Q: What does r²SCAN with the gap of HSE06, with independent particles give for Ag₃AsO₄ (No. 218)?
A: The 248 nm k value of the film is 0.34 and the film n at 248 nm is 2.22.

Q: What does r²SCAN, with independent particles give for Co₅Ru₂Si (No. 55)?
A: The 248 nm k value of the film is 2.47 and the film n at 248 nm is 1.44.